First-principles data

r2SCAN+rVV10 with HSE06 band edges run on S2I2O11 (P2_1/c, no. 14), nitrogen atom occupying an oxygen lattice site (N_{O}), at (0.25, 0.22, 0.81) on a 4e lattice site finished: zero-phonon energy for electron capture at a centre of charge 0 = 2.30 eV, Franck-Condon shift d_FC for capture of an electron by a center of charge 0 = 1.47 eV, ⟨ħω⟩ (e⁻ capture, initial q = 0) = 80 meV, S (Huang–Rhys, lower bound) for e⁻ capture at q = 0 = 18.5, classical nonradiative multiphonon (NMP) barrier for electron capture in charge state 0 = 0.12 eV
r2SCAN with HSE06 band edges run on tetragonal BaTiO3 (P4mm), Mo on Ba's site (remark: further charges may be stable; By its imaginary polar vibration the perfect crystal would distort at 0 K, and these numbers are for the undistorted form) finished: ZPL for capture of a valence-band hole (initial charge state +3) = 1.89 eV, structural relaxation energy after a defect of charge +3 captures a hole = 0.74 eV, average phonon energy for hole capture in charge state +3 = 69 meV, lower limit on the Huang–Rhys factor for hole capture by a center of charge +3 = 10.7, classical barrier for nonradiative hole capture in charge state +3 = 0.45 eV, peak emission energy E_em for hole capture at charge +3 (if radiative) = 1.15 eV
r2SCAN with HSE06 band edges run on Ca3MgO4 (Cmmm, no. 65), lithium atom occupying a calcium lattice site (Li_{Ca}), Wyck. 2a, frac. coords. 0 0 0 finished: zero-phonon energy for electron capture at a centre of charge 0 = 4.84 eV, Franck-Condon shift d_FC for capture of an electron by a center of charge 0 = 1.03 eV, ⟨ħω⟩ (e⁻ capture, initial q = 0) = 54 meV, S (Huang–Rhys, lower bound) for e⁻ capture at q = 0 = 18.9, classical nonradiative multiphonon (NMP) barrier for electron capture in charge state 0 = 3.52 eV, free-to-bound emission peak (radiative electron capture, initial q = 0) = 3.81 eV
r2SCAN with HSE06 band edges run on BaSrMgSi2O7 (P21), Li on Mg's site (remark: further charges may be stable) finished: zero-phonon energy for electron capture at a centre of charge 0 = 4.40 eV, Franck-Condon shift d_FC for capture of an electron by a center of charge 0 = 1.60 eV, ⟨ħω⟩ (e⁻ capture, initial q = 0) = 66 meV, S (Huang–Rhys, lower bound) for e⁻ capture at q = 0 = 24.3, classical nonradiative multiphonon (NMP) barrier for electron capture in charge state 0 = 1.23 eV, free-to-bound emission peak (radiative electron capture, initial q = 0) = 2.80 eV
r2SCAN+rVV10 with HSE06 band edges run on Ga2Te3 (Cc, no. 9), iodine atom occupying a tellurium lattice site (I_{Te}), Wyck. 4a, frac. coords. 0.13 0.42 0.36 finished: ZPL for capture of a valence-band hole (initial charge state 0) = 1.08 eV, structural relaxation energy after a defect of charge 0 captures a hole = 0.39 eV, average phonon energy for hole capture in charge state 0 = 13 meV, lower limit on the Huang–Rhys factor for hole capture by a center of charge 0 = 29.4, classical barrier for nonradiative hole capture in charge state 0 = 0.30 eV, peak emission energy E_em for hole capture at charge 0 (if radiative) = 0.68 eV
r2SCAN with HSE06 band edges run on In2Ti2O7 (C2/m), N on O's site, site 4i at 0.43 0 0.73 finished: zero-phonon energy for electron capture at a centre of charge 0 = 2.77 eV, Franck-Condon shift d_FC for capture of an electron by a center of charge 0 = 1.18 eV, ⟨ħω⟩ (e⁻ capture, initial q = 0) = 60 meV, S (Huang–Rhys, lower bound) for e⁻ capture at q = 0 = 19.7, classical nonradiative multiphonon (NMP) barrier for electron capture in charge state 0 = 0.53 eV, free-to-bound emission peak (radiative electron capture, initial q = 0) = 1.59 eV
r2SCAN with HSE06 band edges run on Nb2MoO8 (P1), Mo on Nb's site, site 1a at 0 0 0 (remark: further charges may be stable) finished: ZPL for capture of a valence-band hole (initial charge state 0) = 2.51 eV, structural relaxation energy after a defect of charge 0 captures a hole = 0.86 eV, average phonon energy for hole capture in charge state 0 = 80 meV, lower limit on the Huang–Rhys factor for hole capture by a center of charge 0 = 10.9, classical barrier for nonradiative hole capture in charge state 0 = 0.78 eV, peak emission energy E_em for hole capture at charge 0 (if radiative) = 1.64 eV
r2SCAN with HSE06 band edges run on La2Hf2O7 pyrochlore, oxygen monovacancy (V_{O}), Wyck. 48f, x/a = 0.42, y/b = 0.12, z/c = 0.12 (remark: further charges may be stable) finished: ZPL for capture of a valence-band hole (initial charge state +1) = 3.69 eV, structural relaxation energy after a defect of charge +1 captures a hole = 1.09 eV, average phonon energy for hole capture in charge state +1 = 49 meV, lower limit on the Huang–Rhys factor for hole capture by a center of charge +1 = 22.1, classical barrier for nonradiative hole capture in charge state +1 = 1.54 eV, peak emission energy E_em for hole capture at charge +1 (if radiative) = 2.60 eV
r2SCAN with HSE06 band edges run on diamond cubic Si, interstitial iron (Fe_{i}) finished: zero-phonon energy for electron capture at a centre of charge +1 = 0.68 eV, Franck-Condon shift d_FC for capture of an electron by a center of charge +1 = 0.09 eV, ⟨ħω⟩ (e⁻ capture, initial q = +1) = 37 meV, S (Huang–Rhys, lower bound) for e⁻ capture at q = +1 = 2.6, classical nonradiative multiphonon (NMP) barrier for electron capture in charge state +1 = 0.91 eV, free-to-bound emission peak (radiative electron capture, initial q = +1) = 0.59 eV
r2SCAN with HSE06 band edges run on ScGa7N8 (Cm), interstitial Ga (remark: further charges may be stable) finished: ZPL for capture of a valence-band hole (initial charge state +1) = 2.20 eV, structural relaxation energy after a defect of charge +1 captures a hole = 0.92 eV, average phonon energy for hole capture in charge state +1 = 49 meV, lower limit on the Huang–Rhys factor for hole capture by a center of charge +1 = 18.9, classical barrier for nonradiative hole capture in charge state +1 = 0.45 eV, peak emission energy E_em for hole capture at charge +1 (if radiative) = 1.28 eV
r2SCAN+rVV10 with HSE06 band edges run on K3NbSe4 (Pnma, no. 62), tungsten atom occupying a niobium lattice site (W_{Nb}) finished: ZPL for capture of a valence-band hole (initial charge state 0) = 1.65 eV, structural relaxation energy after a defect of charge 0 captures a hole = 0.31 eV, average phonon energy for hole capture in charge state 0 = 26 meV, lower limit on the Huang–Rhys factor for hole capture by a center of charge 0 = 11.7, classical barrier for nonradiative hole capture in charge state 0 = 1.47 eV, peak emission energy E_em for hole capture at charge 0 (if radiative) = 1.34 eV
r2SCAN with HSE06 band edges run on Zn2BeO3 (Imm2, no. 44), interstitial oxygen (O_{i}) finished: ZPL for capture of a valence-band hole (initial charge state -1) = 2.57 eV, structural relaxation energy after a defect of charge -1 captures a hole = 1.83 eV
r2SCAN with HSE06 band edges run on MgBeS2 (I-42d, no. 122), sulfur monovacancy (V_{S}) finished: ZPL for capture of a valence-band hole (initial charge state +1) = 2.11 eV, structural relaxation energy after a defect of charge +1 captures a hole = 1.31 eV, average phonon energy for hole capture in charge state +1 = 32 meV, lower limit on the Huang–Rhys factor for hole capture by a center of charge +1 = 41.0, classical barrier for nonradiative hole capture in charge state +1 = 0.12 eV, peak emission energy E_em for hole capture at charge +1 (if radiative) = 0.79 eV
r2SCAN+rVV10 with HSE06 band edges run on GeAsSe (C2/m), As vacancy finished: zero-phonon energy for electron capture at a centre of charge 0 = 0.75 eV, Franck-Condon shift d_FC for capture of an electron by a center of charge 0 = 0.48 eV, ⟨ħω⟩ (e⁻ capture, initial q = 0) = 14 meV, S (Huang–Rhys, lower bound) for e⁻ capture at q = 0 = 35.4, classical nonradiative multiphonon (NMP) barrier for electron capture in charge state 0 = 0.04 eV
HSE run on monoclinic HfO2, interstitial sodium (Na_{i}) (remark: further charges may be stable) finished: ZPL for capture of a valence-band hole (initial charge state 0) = 5.38 eV, structural relaxation energy after a defect of charge 0 captures a hole = 0.92 eV, peak emission energy E_em for hole capture at charge 0 (if radiative) = 4.46 eV, luminescence band width at 300 K for capture of a hole by the defect with charge 0 = 0.62 eV
r2SCAN+rVV10 with HSE06 band edges run on MgCd2ZnTe4 (I-4), Te vacancy finished: ZPL for capture of a valence-band hole (initial charge state +1) = 1.26 eV, structural relaxation energy after a defect of charge +1 captures a hole = 1.18 eV, average phonon energy for hole capture in charge state +1 = 11 meV, lower limit on the Huang–Rhys factor for hole capture by a center of charge +1 = 106.2, classical barrier for nonradiative hole capture in charge state +1 = 0.00 eV
r2SCAN with HSE06 band edges run on TiSiO4 (F-43m, no. 216), interstitial silicon (Si_{i}) (remark: further charges may be stable) finished: zero-phonon energy for electron capture at a centre of charge +2 = 3.49 eV, Franck-Condon shift d_FC for capture of an electron by a center of charge +2 = 1.21 eV, free-to-bound emission peak (radiative electron capture, initial q = +2) = 2.28 eV, PL band width W(300 K) for electron capture by the +2 state = 0.68 eV
r2SCAN with HSE06 band edges run on Al2CS (P-4m2, no. 115), aluminum monovacancy (V_{Al}) (remark: further charges may be stable) finished: zero-phonon energy for electron capture at a centre of charge +2 = 0.85 eV, Franck-Condon shift d_FC for capture of an electron by a center of charge +2 = 0.57 eV
r2SCAN with HSE06 band edges run on AcScF6 (R-3, no. 148), fluorine monovacancy (V_{F}) finished: ZPL for capture of a valence-band hole (initial charge state 0) = 7.26 eV, structural relaxation energy after a defect of charge 0 captures a hole = 1.79 eV, average phonon energy for hole capture in charge state 0 = 41 meV, classical barrier for nonradiative hole capture in charge state 0 = 4.20 eV, peak emission energy E_em for hole capture at charge 0 (if radiative) = 5.48 eV, luminescence band width at 300 K for capture of a hole by the defect with charge 0 = 0.78 eV
DD-RSH-CAM run on Aurivillius-phase SrBi2Ta2O9 (Cmc21), Li on Sr's site finished: zero-phonon energy for electron capture at a centre of charge 0 = 3.31 eV, Franck-Condon shift d_FC for capture of an electron by a center of charge 0 = 1.45 eV, ⟨ħω⟩ (e⁻ capture, initial q = 0) = 54 meV, S (Huang–Rhys, lower bound) for e⁻ capture at q = 0 = 26.7, classical nonradiative multiphonon (NMP) barrier for electron capture in charge state 0 = 0.60 eV, free-to-bound emission peak (radiative electron capture, initial q = 0) = 1.86 eV
r2SCAN+rVV10 with HSE06 band edges run on BaGa2As2 (P21/c), As vacancy, site 4e at 0.29 0.11 0.97 finished: ZPL for capture of a valence-band hole (initial charge state -3) = 1.38 eV, structural relaxation energy after a defect of charge -3 captures a hole = 0.30 eV, average phonon energy for hole capture in charge state -3 = 14 meV, lower limit on the Huang–Rhys factor for hole capture by a center of charge -3 = 21.4, classical barrier for nonradiative hole capture in charge state -3 = 0.96 eV, peak emission energy E_em for hole capture at charge -3 (if radiative) = 1.07 eV
r2SCAN with HSE06 band edges run on ordered Mg0.25Zn0.75O (Pmn2_1, no. 31), oxygen monovacancy (V_{O}), Wyck. 2a, frac. coords. 0 0.17 0.62 (remark: further charges may be stable) finished: ZPL for capture of a valence-band hole (initial charge state 0) = 1.75 eV, structural relaxation energy after a defect of charge 0 captures a hole = 0.97 eV, average phonon energy for hole capture in charge state 0 = 31 meV, lower limit on the Huang–Rhys factor for hole capture by a center of charge 0 = 31.5, classical barrier for nonradiative hole capture in charge state 0 = 0.16 eV, peak emission energy E_em for hole capture at charge 0 (if radiative) = 0.78 eV
r2SCAN with HSE06 band edges run on RhF3 (R-3c), interstitial Rh finished: ZPL for capture of a valence-band hole (initial charge state 0) = 1.76 eV, structural relaxation energy after a defect of charge 0 captures a hole = 0.34 eV, average phonon energy for hole capture in charge state 0 = 37 meV, peak emission energy E_em for hole capture at charge 0 (if radiative) = 1.42 eV
r2SCAN with HSE06 band edges run on Ba2TiSi2O8 (P4bm), N on O's site, site 2b at 0.5 0 0.37 finished: zero-phonon energy for electron capture at a centre of charge 0 = 3.70 eV, Franck-Condon shift d_FC for capture of an electron by a center of charge 0 = 1.07 eV, ⟨ħω⟩ (e⁻ capture, initial q = 0) = 85 meV, S (Huang–Rhys, lower bound) for e⁻ capture at q = 0 = 12.6, classical nonradiative multiphonon (NMP) barrier for electron capture in charge state 0 = 1.62 eV, free-to-bound emission peak (radiative electron capture, initial q = 0) = 2.63 eV